Simulation summary

optPBE-vdW gives V substituting for Zn (site 2 of 3) in Zn3Mo2O9 (P21/m) (1 in 6) a net spin magnetic moment per cell of 3.001 Bohr magnetons and a largest on-site spin moment of 2.170 Bohr magnetons.
PBEsol+SOC predicts that substitutional iron on the titanium site (Fe_Ti) in Sr3Ti2SnO9 (strontium titanium tin oxide) (P-3m1) (1 of 4 replaced) (remark: doubtful: the moment doesn't fit the electron count, so bands are partly filled on this k-mesh) has a net spin magnetic moment per cell of 3.432 Bohr magnetons, a largest on-site spin moment of 2.785 Bohr magnetons and a magnitude of the largest atomic orbital magnetic moment of 0.023 Bohr magnetons.
r²SCAN+rVV10 predicts that substitutional lithium on the hafnium site (Li_Hf) in cubic Hf3N4 (1 of 12 replaced) (remark: doubtful) has a net spin magnetic moment per cell of 0.360 Bohr magnetons and a largest on-site spin moment of 0.058 Bohr magnetons.